r2SCAN predicts that Lu3NiAl5 (P-62m) has a cell volume of 168.9 Å³ and a number of atoms in the cell of 9.
r2SCAN gives HfTiBi (I4/mmm) a volume of the conventional unit cell of 259.9 Å³ and a number of atoms in the cell of 12.
PBEsol predicts that orthorhombic La₂Mn₄RhB₄ (Fmmm, #69) has a cell volume V (Z = 4) of 568.0 Å³.
B3LYP gives triclinic CuWO4 (P-1) a cell volume of 143.4 Å³ and a number of formula units Z of 2.
rVV10 predicts that hexagonal zirconium diselenide (P6₃/mmc, #194) has a unit cell volume of 157.0 Å³ and a number of atoms in the cell of 6.
PBEsol predicts that wurtzite indium phosphide (P6₃mc, #186) has a cell volume V of 101.5 Å³, a number of formula units Z of 2 and a volume per atom of 25.39 Å³.
r2SCAN gives monoclinic Nb₂Zr₄B₃C (C2, #5) a unit cell volume of 314.7 Å³ and a number of formula units Z of 2.
r2SCAN predicts that orthorhombic NaPtRhO₄ (Imma, #74) has a cell volume V of 345.2 Å³, a number of formula units Z of 4 and a volume per atom of 12.33 Å³.